Simulation summary

thallium indium chloride (Tl3InCl4) [Im-3m]; G₀W₀@r2SCAN (with r2SCAN's spin-orbit coupling added); calculated least direct gap by G0W0 with spin-orbit coupling: 2.31 eV; calculated excess of the least direct gap over the band gap by G0W0 with spin-orbit coupling: 0.00 eV
AcSb2O4I [Amm2]; G₀W₀@r2SCAN (with r2SCAN's spin-orbit coupling added); calculated least direct gap by G0W0 with spin-orbit coupling: 3.42 eV; calculated excess of the least direct gap over the band gap by G0W0 with spin-orbit coupling: 0.70 eV
SbPO4 [P21/m]; G₀W₀@r2SCAN (with r2SCAN's spin-orbit coupling added); calculated least direct gap by G0W0 with spin-orbit coupling: 6.94 eV; calculated excess of the least direct gap over the band gap by G0W0 with spin-orbit coupling: 0.37 eV
matlockite-type BiOI; G₀W₀@r2SCAN (with r2SCAN's spin-orbit coupling added); calculated least direct gap by G0W0 with spin-orbit coupling: 2.44 eV; calculated excess of the least direct gap over the band gap by G0W0 with spin-orbit coupling: 0.09 eV